Within AK13, C$_{9}$H$_{5}$N (P$\bar{1}$, no. 2) (remark: doubtful) is found to have an electron effective mass of 4.57 m_e.